{"formula": "IrCo₆", "sg": "R3̄m, #166", "xc": "PBEsol+DMFT", "Sommerfeld coefficient [mJ/(mol K²)]": 96.32}
{"formula": "Ni4AlGe3", "sg": "Im-3m", "xc": "PBEsol+DMFT", "Sommerfeld coefficient [mJ/(mol K²)]": 8.552}
{"formula": "Sr₂RuAlSe₆", "sg": "Fm3̄m, #225", "xc": "PBEsol+DMFT", "Sommerfeld coefficient [mJ/(mol K²)]": 45.58}
{"formula": "AlB2-type TiB₂", "sg": "P6/mmm, #191", "experiment": "Sommerfeld coefficient 1.401 mJ/(mol K²)", "xc": "PBEsol+DMFT", "Sommerfeld coefficient [mJ/(mol K²)]": 1.020}
{"formula": "Ir2Co3PtAl2", "sg": "Pmmm", "xc": "PBEsol+DMFT", "Sommerfeld coefficient [mJ/(mol K²)]": 55.064}
{"formula": "(100)-oriented FeTi₂Si₂ surface", "sg": "P4/mbm, #127", "case": "film thickness 6.0 Å", "xc": "PBEsol+DMFT", "Sommerfeld coefficient [mJ/(mol K²)]": 19.850}
{"formula": "NbVW", "sg": "P-3m1", "xc": "PBEsol+DMFT", "Sommerfeld coefficient [mJ/(mol K²)]": 9.423}
{"formula": "AlTiPt₆", "sg": "P4/mmm, #123", "xc": "PBEsol+DMFT", "Sommerfeld coefficient [mJ/(mol K²)]": 9.752}